First-principles data

* Tl₂PbZrS₄ in No. 15, holes: HSE06 with spin–orbit coupling thermoelectric power (TEP) at 300 K with doping of 1e+18 per cubic centimetre 374 μV K⁻¹, thermoelectric power (TEP) at 300 K with doping of 1e+19 per cubic centimetre 186 μV K⁻¹, thermoelectric power (TEP) at 300 K with doping of 1e+20 per cubic centimetre 56 μV K⁻¹, thermoelectric power (TEP) at 300 K with doping of 1e+21 per cubic centimetre 23 μV K⁻¹
* La2GeWO8 in I-4, holes: HSE06 with spin–orbit coupling thermoelectric power (TEP) at 300 K with doping of 1e+18 per cubic centimetre 769 μV K⁻¹, thermoelectric power (TEP) at 300 K with doping of 1e+19 per cubic centimetre 570 μV K⁻¹, thermoelectric power (TEP) at 300 K with doping of 1e+20 per cubic centimetre 372 μV K⁻¹, thermoelectric power (TEP) at 300 K with doping of 1e+21 per cubic centimetre 178 μV K⁻¹
* La2AgP2O in C2/m, electrons: HSE06 with spin–orbit coupling thermoelectric power (TEP) at 300 K with doping of 1e+18 per cubic centimetre -459 μV K⁻¹, thermoelectric power (TEP) at 300 K with doping of 1e+19 per cubic centimetre -265 μV K⁻¹, thermoelectric power (TEP) at 300 K with doping of 1e+20 per cubic centimetre -102 μV K⁻¹, thermoelectric power (TEP) at 300 K with doping of 1e+21 per cubic centimetre -21 μV K⁻¹
* Ge₃Sb₄O₁₂ in No. 220, electron carriers: r2SCAN with spin–orbit coupling thermoelectric power (TEP) at 300 K with doping of 1e+18 per cubic centimetre -685 μV K⁻¹, thermoelectric power (TEP) at 300 K with doping of 1e+19 per cubic centimetre -487 μV K⁻¹, thermoelectric power (TEP) at 300 K with doping of 1e+20 per cubic centimetre -292 μV K⁻¹, thermoelectric power (TEP) at 300 K with doping of 1e+21 per cubic centimetre -108 μV K⁻¹
* Mg5CdS6 in C2/m, holes: r2SCAN with spin–orbit coupling thermoelectric power (TEP) at 300 K with doping of 1e+18 per cubic centimetre 482 μV K⁻¹, thermoelectric power (TEP) at 300 K with doping of 1e+19 per cubic centimetre 288 μV K⁻¹, thermoelectric power (TEP) at 300 K with doping of 1e+20 per cubic centimetre 128 μV K⁻¹, thermoelectric power (TEP) at 300 K with doping of 1e+21 per cubic centimetre 97 μV K⁻¹
* paraelectric tin hypothiodiphosphate, electron carriers: HSE06 with spin–orbit coupling thermoelectric power (TEP) at 300 K with doping of 1e+18 per cubic centimetre -508 μV K⁻¹, thermoelectric power (TEP) at 300 K with doping of 1e+19 per cubic centimetre -311 μV K⁻¹, thermoelectric power (TEP) at 300 K with doping of 1e+20 per cubic centimetre -124 μV K⁻¹, thermoelectric power (TEP) at 300 K with doping of 1e+21 per cubic centimetre -30 μV K⁻¹
* BaYSe₂F in No. 123, holes: r2SCAN with spin–orbit coupling thermoelectric power (TEP) at 300 K with doping of 1e+18 per cubic centimetre 434 μV K⁻¹, thermoelectric power (TEP) at 300 K with doping of 1e+19 per cubic centimetre 242 μV K⁻¹, thermoelectric power (TEP) at 300 K with doping of 1e+20 per cubic centimetre 92 μV K⁻¹, thermoelectric power (TEP) at 300 K with doping of 1e+21 per cubic centimetre 55 μV K⁻¹
* CdIn₄As₄S in No. 160, holes: HSE06 with spin–orbit coupling thermoelectric power (TEP) at 300 K with doping of 1e+18 per cubic centimetre 345 μV K⁻¹, thermoelectric power (TEP) at 300 K with doping of 1e+19 per cubic centimetre 157 μV K⁻¹, thermoelectric power (TEP) at 300 K with doping of 1e+20 per cubic centimetre 57 μV K⁻¹, thermoelectric power (TEP) at 300 K with doping of 1e+21 per cubic centimetre 25 μV K⁻¹
* K₂UO₄ (potassium uranate) in No. 139, electron carriers: HSE06 with spin–orbit coupling thermoelectric power (TEP) at 300 K with doping of 1e+18 per cubic centimetre -622 μV K⁻¹, thermoelectric power (TEP) at 300 K with doping of 1e+19 per cubic centimetre -424 μV K⁻¹, thermoelectric power (TEP) at 300 K with doping of 1e+20 per cubic centimetre -225 μV K⁻¹, thermoelectric power (TEP) at 300 K with doping of 1e+21 per cubic centimetre -55 μV K⁻¹
* HgZnSe2 in Pmn21, holes: r2SCAN with spin–orbit coupling (remark: The undoped crystal's own electrons and holes change the coefficient by 10 μV/K or more up to 10¹⁸ per cm³ at 600 K and up to 10¹⁹ at 900 K, and the second set's often at heavier doping and lower temperature too. Those values, of which some even have their sign reversed, hang on the gap, and on giving electrons and holes the same relaxation time. r2SCAN usually makes a gap too narrow. HSE06 gives these bands a gap of 0.81 eV) thermoelectric power (TEP) at 300 K with doping of 1e+18 per cubic centimetre 408 μV K⁻¹, thermoelectric power (TEP) at 300 K with doping of 1e+19 per cubic centimetre 224 μV K⁻¹, thermoelectric power (TEP) at 300 K with doping of 1e+20 per cubic centimetre 88 μV K⁻¹, thermoelectric power (TEP) at 300 K with doping of 1e+21 per cubic centimetre 35 μV K⁻¹
* Bi₃InS₆ in No. 36, holes: HSE06 with spin–orbit coupling thermoelectric power (TEP) at 300 K with doping of 1e+18 per cubic centimetre 708 μV K⁻¹, thermoelectric power (TEP) at 300 K with doping of 1e+19 per cubic centimetre 510 μV K⁻¹, thermoelectric power (TEP) at 300 K with doping of 1e+20 per cubic centimetre 311 μV K⁻¹, thermoelectric power (TEP) at 300 K with doping of 1e+21 per cubic centimetre 113 μV K⁻¹
* TaAs₂ (tantalum diarsenide) in No. 12, electron carriers: r2SCAN with spin–orbit coupling (remark: The undoped crystal's own electrons and holes change the coefficient by 10 μV/K or more up to 10²⁰ per cm³ at 300 K, up to 10²⁰ at 600 K and up to 10²⁰ at 900 K, and the second set's often at heavier doping and lower temperature too. Those values, of which some even have their sign reversed, hang on the overlap, and on giving electrons and holes the same relaxation time. r2SCAN can close a real gap. HSE06 gives these bands no gap) thermoelectric power (TEP) at 300 K with doping of 1e+18 per cubic centimetre 1 μV K⁻¹, thermoelectric power (TEP) at 300 K with doping of 1e+19 per cubic centimetre -1 μV K⁻¹, thermoelectric power (TEP) at 300 K with doping of 1e+20 per cubic centimetre -21 μV K⁻¹, thermoelectric power (TEP) at 300 K with doping of 1e+21 per cubic centimetre -27 μV K⁻¹